DFT results

| Compound | Space group | Theory | Result |
|---|---|---|---|
| MgO | - | r2SCAN | volume of the unit cell (8 atoms) 73.82 Å³; volume per atom 9.227 Å³ |
| TaSe2 | Cm, no. 8 | rev-vdW-DF2 | conventional cell volume (Z = 4) 260.5 Å³ |
| SnO2 | P3221, no. 154 | PBEsol | volume of the conventional unit cell (Z = 3) 148.2 Å³ |
| LiPtAl2 | Fm-3m | r2SCAN | unit cell volume (Z = 4) 221.1 Å³ |
| Mg2HgSeTe2 | P1 | r2SCAN+D3(BJ) | volume of the unit cell (Z = 1) 187.2 Å³ |
| Tc2TiSb | Fm-3m, no. 225 | r2SCAN | unit-cell volume (Z = 4) 249.9 Å³; volume per atom 15.62 Å³ |
| TiMoN2 | C2, no. 5 | PBEsol | cell volume 229.9 Å³; number of formula units Z 6; volume per atom 9.581 Å³ |
| Al2PSb | P-4m2, no. 115 | MACE-MPA-0+D3(BJ) (machine-learned potential) | unit cell volume 96.04 Å³; number of atoms in the cell 4; volume per atom 24.01 Å³ |
| GaAlSe3 | R32 | PET-OMAD-S (machine-learned potential) | volume of the unit cell (hexagonal axes) 625.2 Å³; number of atoms in the cell 30 |
| TiBi2FeO6 | C2/m | PET-OMat-S (machine-learned potential) | unit cell volume 256.7 Å³; number of formula units Z 2 |
| InNi2Zn | P63/mmc, no. 194 | OFR2 | unit cell volume (8 atoms) 111.4 Å³ |
| NbW3GeSi7 | Cm, no. 8 | r2SCAN | unit cell volume (24 atoms) 333.6 Å³ |
| ZnCaAsH | R-3m, no. 166 | r2SCAN | unit cell volume (hexagonal axes) 426.7 Å³; number of atoms in the cell 24 |
| Nb2ZrGe6 | C222, no. 21 | r2SCAN | volume of the unit cell (18 atoms) 301.5 Å³ |
| Eu3Si2Se6 | C2/m, no. 12 | r2SCAN+rVV10 | unit cell volume 649.7 Å³; number of atoms in the cell 22 |
| Cu2SiSe3 | Cc, no. 9 | r2SCAN | cell volume (24 atoms) 496.4 Å³; volume per atom 20.68 Å³ |